First-principles data

When CaO6TaW (space group P42nm, no. 102) (at 300 kelvin) is calculated with r2SCAN+U, the phonon thermal conductivity along the a axis is 7.1 W m-1 K-1, the κph ∥ b is 7.1 W m-1 K-1 and the phonon thermal conductivity parallel to c is 5.6 W m-1 K-1.
We ran r2SCAN with HSE06 band edges on antisite nitrogen on the oxygen sublattice in CdGaNO (space group Pca21, no. 29) and found that its zero-phonon line (ZPL) for hole capture at q = -1 is 0.99 eV, its Franck–Condon shift for hole capture at charge -1 is 0.33 eV and its Eem (radiative h⁺ capture, initial charge -1) is 0.66 eV.
When a (100)-oriented surface of BaGe4Rh2S6 (space group Pbca, no. 61) (top layer S, then Ge, from the bulk band edges) is calculated with HSE06, the surface electron affinity (EA) is 3.5 eV.
When Co3Ta4 (space group P6/mmm, no. 191) is calculated with r²SCAN, the tantalum 5d density of states at the Fermi energy per eV per tantalum atom is 0.94 and the cobalt 3d density of states at the Fermi energy per eV per cobalt atom is 0.84.